DFT results

SrSiTeO6 (P312); r2SCAN; one-dimensional r.m.s. amplitude of vibration of strontium atoms at 0 K 0.040 Å; one-dimensional r.m.s. amplitude of vibration of silicon atoms at 0 K 0.041 Å; one-dimensional r.m.s. amplitude of vibration of tellurium atoms at 0 K 0.029 Å; one-dimensional r.m.s. amplitude of vibration of oxygen atoms at 0 K 0.053 Å